r2SCAN+rVV10 predicts that ZrTe<sub>2</sub>I<sub>2</sub> (C2/m) has a unit cell volume (Z = 4) of 701.8 Å³ and a volume per atom of 35.09 Å³.
DFT (LDA) predicts that PtTiSe<sub>4</sub> (P2<sub>1</sub>/m) has a unit cell volume (Z = 2) of 247.2 Å³.
DFT (r2SCAN) gives CaTe (calcium telluride) (P6<sub>3</sub>/mmc) a unit cell volume of 159.4 Å³ and a number of formula units Z of 2.
DFT (PBEsol) predicts that Pb2TiSnO6 (P4/mmm) has a unit cell volume (Z = 1) of 128.1 Å³.
r2SCAN+D3 predicts that AuBiSeCl<sub>2</sub> (Cmcm) has a unit cell volume of 511.2 Å³, a number of formula units Z of 4 and a volume per atom of 25.56 Å³.
r2SCAN+rVV10 predicts that Ba<sub>2</sub>SbBr (C2/c) has a unit cell volume of 1333 Å³ and a number of atoms in the cell of 32.
DFT (r2SCAN) gives Zr4AgIn5 (P4/mmm) a unit cell volume of 214.9 Å³ and a number of atoms in the cell of 10.
DFT (r2SCAN) predicts that VSc<sub>3</sub>O<sub>6</sub> (R3) has a unit cell volume (hexagonal axes) of 339.8 Å³, a number of formula units Z of 3 and a volume per atom of 11.33 Å³.
DFT (r2SCAN) gives K2OsO4 (Amm2) a unit cell volume of 447.4 Å³, a number of atoms in the cell of 28 and a volume per atom of 15.98 Å³.
RPBE gives ZnO (F-43m) a unit cell volume of 102.7 Å³ and a number of atoms in the cell of 8.
GFN1-xTB (tight binding) predicts that PtNbS<sub>4</sub> (P2/m) has a unit cell volume (Z = 1) of 97.73 Å³.
PET-MAD-S 1.6 (machine-learned potential) gives SnPd<sub>3</sub> (Pmmn) a unit cell volume (8 atoms) of 128.9 Å³.